MoSi5C6 (P3m1, No. 156) | AM05 | volume of the unit cell 128.3 Å³ | number of formula units Z 1
Mg2RuSn (P63/mmc) | r²SCAN | volume of the unit cell (8 atoms) 154.5 Å³
Zr3N4 (Fd-3m) | r²SCAN | volume of the unit cell (Z = 8) 763.3 Å³
TaNbAl6 (Cmmm, No. 65) | PET-OMAD-S (machine-learned potential) | volume of the unit cell 749.5 Å³ | number of formula units Z 6
Ti4Ru2Fe4Ir2Zn3Ga (Fmm2, No. 42) | SevenNet-0 (machine-learned potential) | volume of the unit cell (Z = 4) 869.4 Å³
Ga3O4 (P63mc, No. 186) | r²SCAN | volume of the unit cell 649.6 Å³ | number of formula units Z 8
ScHfN (P-6m2, No. 187) | HSE | volume of the unit cell (6 atoms) 92.79 Å³ | volume per atom 15.47 Å³
FePtB2 (Amm2, No. 38) | LDA (remark: doubtful) | volume of the unit cell (Z = 2) 72.14 Å³
RbLaMnS3 (Cmcm, No. 63) | r2SCAN+rVV10 | volume of the unit cell 675.6 Å³ | number of formula units Z 4 | volume per atom 28.15 Å³
RbBiNiCl6 (P312, No. 149) | r2SCAN+U+rVV10 | volume of the unit cell (9 atoms) 273.9 Å³
Mg2ZrO4 (P4122) | r²SCAN | volume of the unit cell 330.4 Å³ | number of formula units Z 4
2H-CuInO2 | AM05 | volume of the unit cell 108.9 Å³ | number of formula units Z 2
MnNi4 (I4/m, No. 87) | r²SCAN | volume of the unit cell (10 atoms) 111.1 Å³
MoTe2 (P21/m, No. 11) | PBE+D3(BJ) | volume of the unit cell 288.5 Å³ | number of formula units Z 4
Heusler TiCu2Al | r²SCAN | volume of the unit cell 214.9 Å³ | number of atoms in the cell 16 | volume per atom 13.43 Å³
WCr2 (I4/mmm, No. 139) | PET-OMat-S (machine-learned potential) | volume of the unit cell 79.02 Å³ | number of formula units Z 2 | volume per atom 13.17 Å³
Li2BaZn2Si2 (R-3m) | r²SCAN | volume of the unit cell (hexagonal axes, 21 atoms) 421.3 Å³
Rh2Si (Pnma, No. 62) | r²SCAN | volume of the unit cell (12 atoms) 157.6 Å³
CsUAuTe3 (Cmcm, No. 63) | PET-OMat-S (machine-learned potential) | volume of the unit cell (24 atoms) 885.2 Å³
Al4S2TeSe3 (P1, No. 1) | GGA-PBEsol | volume of the unit cell (10 atoms) 249.1 Å³
SrAlGe (P-6m2, No. 187) | GGA-PBEsol | volume of the unit cell (Z = 1) 74.19 Å³
RuSn (Pm-3m, No. 221) | r²SCAN | volume of the unit cell 33.12 Å³ | number of formula units Z 1
Ca3Zn2Ga9 (Immm, No. 71) | r²SCAN | volume of the unit cell (Z = 2) 533.7 Å³
CsSmCdSe3 (Cmcm, No. 63) | revPBE+D3 | volume of the unit cell (Z = 4) 757.9 Å³ | volume per atom 31.58 Å³